triclinic Li5Mn3F12 (lithium manganese fluoride) (space group P-1) by r2SCAN+U => magnetic moment per formula unit 0.00 μB
cubic Cr3As (chromium arsenide) (space group Pm-3n) by GGA-PBE => magnetic moment per formula unit 0.00 μB
Au6Ni5 (space group Immm) by r²SCAN (remark: another spin order may be lower) => magnetic moment per formula unit 2.63 μB
Sc3Hg2N2 (space group R-3m) by r²SCAN => magnetic moment per formula unit 0.00 μB